Simulation summary

DFT-r2SCAN gives Ni7CoSi2Ge2 (space group Pm) (-2% biaxial strain in the (010) plane) a distance from germanium to the furthest atom in its first coordination sphere of 2.675 Å and a lattice strain Δd/d0 of the (010) planes of 1.952 %.